Calculated properties

Calculations on NiCoAs₂ (P3̄m1) with r2SCAN yield a V_zz at the Co nucleus of 0.79 ×10²¹ V/m², an EFG asymmetry parameter η at the Co site of 0.99, a magnitude of the Co quadrupole coupling constant of 8.00 MHz, a maximum cobalt nuclear quadrupole resonance (NQR) frequency of 1.53 MHz, a V_zz at the Ni nucleus of -2.00 ×10²¹ V/m² and an EFG asymmetry parameter η at the Ni site of 0.05. Calculations on SbAl₂B₂As₅ (R3m) with HSE06 yield a formation energy from the elements of 0.08 eV per atom. Calculations on SrCa2Si6 (C2/m) with r2SCAN yield a compression modulus of 64 GPa. With r2SCAN with spin–orbit coupling, we obtain for chalcopyrite SnMgAs₂ (remark: The undoped crystal's own electrons and holes change the coefficient by 10 μV/K or more up to 10¹⁸ per cm³ at 900 K, and the second set's often at heavier doping and lower temperature too. Those values hang on the gap, and on giving electrons and holes the same relaxation time. r2SCAN usually makes a gap too narrow. HSE06 gives these bands a gap of 1.25 eV) a S_a (undoped, 600 K) of -577 uV/K, a S_a (undoped, 900 K) of -370 uV/K, a Seebeck coefficient along c at zero doping and T = 600 K of -553 uV/K and a Seebeck coefficient along c at zero doping and T = 900 K of -350 uV/K. With HSE06, we obtain for SnGe3Se2Te2 (Cm) a formation energy from the elements of -0.16 eV per atom. Calculations on ordered In₀.₂Ga₀.₈P₀.₆As₀.₄ (R3m) (uniaxially strained by +0.5% along [112̄0]) with PBEsol yield a lowest optical phonon frequency at Γ (imaginary shown as negative) of 42.29 cm-1. Calculations on N at the O position in orthorhombic-I hafnium(IV) oxide (8c site (0.13, 0.71, 0.37)) with r2SCAN with HSE06 band edges yield a zero-phonon energy for electron capture at a centre of charge 0 of 3.57 eV. With r2SCAN, we obtain for FrCsPtH2 (Cmcm) (remark: doubtful) a hole effective mass (harmonic mean over directions) of 1.255 m0. With OFR2, we obtain for RuPdNi2B2 (Fmm2) (remark: doubtful: it includes the strain energy of another functional's geometry) a formation energy from the elements of -0.08 eV per atom. With HSE06, we obtain for Ge on Si's site next to a vacancy of Si in 4H-SiC (P63mc) (remark: Ge_Si–v_Si can rearrange into a lower defect; v_Si(-4) may not be converged; v_Si can rearrange into a lower defect) a pair binding energy for n-type limit, E_F = E_c (positive = bound) of -0.09 eV. Calculations on PuSi (Pnma) with r2SCAN yield a mean atoms-in-molecules (AIM) charge on Pu of 1.04 e and a mean atoms-in-molecules (AIM) charge on Si of -1.04 e. With r2SCAN, we obtain for Sn₂Rh₃La (P6mm) a CIELAB lightness of 75, a CIE a* of 5, a b* (CIELAB color) of 8 and a chroma in the CIE L*a*b* colour space of 9. Calculations on In₂Zn₂Mg₃ (C2/m) with r2SCAN yield a V/N of 20.8 A^3/atom. With HSE06 with spin–orbit coupling, we obtain for the AlSb/InAs₀.₈₇₅Sb₀.₁₂₅ heterojunction, (001) orientation, at the in-plane lattice constant of GaSb a conduction band offset of InAs₀.₈₇₅Sb₀.₁₂₅ with respect to AlSb of -1.377 eV, a valence band offset of AlSb with respect to InAs₀.₈₇₅Sb₀.₁₂₅ of 0.056 eV, a calculated band gap of AlSb of 1.456 eV and a calculated band gap of InAs₀.₈₇₅Sb₀.₁₂₅ of 0.135 eV. Calculations on Mg at the La position in WLa₆O₁₂ (R3̄) with HSE06 yield a trap level E_t − E_v (2+/+) of 0.76 eV, a trap depth E_c − E_t (2+/+) of 3.81 eV, a trap level E_t − E_v (+/-) of 1.41 eV and a trap depth E_c − E_t (+/-) of 3.16 eV. Calculations on Fr₂N₂Br (C2/m) with r2SCAN+rVV10 yield a N–N nearest-neighbor distance of 1.17 Å, a first-neighbor distance r(Fr–N) of 3.17 Å and a first-neighbor distance r(Fr–Br) of 3.65 Å.